First-principles data

compound; space group; theory; net magnetic moment [μB/formula unit]
cubic Cu₂CoGa; F4̄3m, no. 216; r2SCAN; 0.00